Calculated properties

DFT (PBEsol) gives Sr3SnSe4 (Cmmm, no. 65) a long-wavelength refractive index (mean over directions) of 2.678.